ScV₂O₆ [Cm] by r2SCAN+U, with HSE06's ε∞ => wavenumber of the highest vibrational mode at the Brillouin zone center with TO–LO splitting 1064 cm⁻¹, largest principal refractive index 2.08